Q: What does r²SCAN give for K8LiTe in R3m?
A: The unit cell volume (hexagonal axes) is 1896 Å³ and the number of formula units Z is 3.

Q: What does r²SCAN+rVV10 give for AcBiAs2 in Pm?
A: The unit cell volume is 126.1 Å³, the number of atoms in the cell is 4 and the volume per atom is 31.53 Å³.

Q: What does r²SCAN+rVV10 give for TiWO5 in P42/mnm?
A: The unit cell volume is 317.2 Å³ and the number of atoms in the cell is 28.

Q: What does optB88-vdW give for Cd3Zn2S4Te in Imm2?
A: The unit cell volume is 505.8 Å³ and the number of atoms in the cell is 20.